Simulation summary

* P2_1/c ZrO2(111) covered by P6_3/mmc LaSeF(10-10): r2SCAN+rVV10 work of separation 0.84 J/m², shortest distance across 2.04 Å, interface dipole -0.14 eV
* I-42d CdSnP2(110) covered by P6/mmm SrPd5(10-10): r2SCAN+rVV10 (remark: this method failed a lab check: work of separation) work of separation 2.99 J/m²